Simulation summary

r2SCAN predicts that Hg$_4$TeS$_3$ (P$\bar{4}$3m, cubic) has a V/N of 28.4 Å3/atom.
r2SCAN predicts that the neodymium iridium hydride NdIrH$_6$ (R$\bar{3}$m, rhombohedral) has a V/N of 9.0 Å3/atom.